First-principles data

With DFT-r2SCAN, we obtain for NbMnRuSi in F-43m an interband absorption onset energy of 1.06 eV, a solar absorptance αs (opaque) of 45 %, a visible transmittance T_vis at a film thickness of 10 nm of 10 % and a ⟨ε2^inter⟩ (800–2500 nm) of 2.8.